Simulation summary

PET-OMat, harmonic (on a structure that the potential relaxed and DFT didn't) gives ordered Cs₀.₅K₀.₅USi₂O₇ (Amm2, orthorhombic) an upper edge divided by lower edge of the lowest-frequency gap in the phonon spectrum computed with a machine-learning force field (1 without a gap) of 1.03, a zero-point vibrational energy (ZPVE) from a machine-learning interatomic potential of 74.6 meV/atom, a vibrational entropy at 298 K from a machine-learning potential of 238 J/(mol K) and a MLIP harmonic CV(298 K) of 199 J/(mol K).